Calculated properties

Calculations on wurtz-stannite GaCd2AgS4 with HSE06 yield a volume of the unit cell of 378.7 Å³ and a number of formula units Z of 2. With PBEsol, we obtain for Hg2Rh3Sb [No. 164] a conventional cell volume of 99.08 Å³ and a number of formula units Z of 1. With r2SCAN, we obtain for Ca4SbPO [No. 107] a volume of the unit cell (Z = 2) of 334.0 Å³. With PBE, we obtain for Cu3Au-type Ni3Mn a conventional cell volume (4 atoms) of 45.34 Å³. Calculations on Zn6Cu6Ti [No. 71] with r2SCAN yield a volume of the unit cell (26 atoms) of 344.2 Å³. With SevenNet-0 (machine-learned potential), we obtain for GaIn2P3 [No. 44] a unit cell volume of 293.2 Å³ and a number of formula units Z of 2. With LDA, we obtain for Pb2MgS2Se [No. 139] a conventional cell volume (12 atoms) of 280.2 Å³ and a volume per atom of 23.35 Å³. Calculations on PtCo2 [No. 63] with r2SCAN yield a unit cell volume of 150.1 Å³ and a number of atoms in the cell of 12. Calculations on Ba8Bi3C6H6Te3I4F15 [No. 143] with rev-vdW-DF2 yield a cell volume V of 943.6 Å³, a number of atoms in the cell of 45 and a volume per atom of 20.97 Å³. With HSE06+D3, we obtain for Bi4P2Se3 [No. 164] a unit cell volume of 241.8 Å³, a number of atoms in the cell of 9 and a volume per atom of 26.86 Å³. With PET-OMat-S (machine-learned potential), we obtain for Pt2NiRu [No. 123] a unit-cell volume of 56.18 Å³, a number of atoms in the cell of 4 and a volume per atom of 14.05 Å³. Calculations on CsRb3TeSe [I212121] with PBEsol+D3(BJ) yield a conventional cell volume of 1070 Å³ and a number of formula units Z of 4.